Computed values

Ni7Mo (space group Fm-3m) | PBEsol+DMFT | electronic specific heat coefficient 28.800 mJ/(mol K²)
AgIn:Fe (2 Fe_Ag per 10 Ag sites) | r²SCAN (remark: it fails the test of stability) | excess volume relative to the pure elements -4.91 % | formation enthalpy 0.0883 eV/atom | decomposition energy (compound minus competing phases) 0.13 eV/atom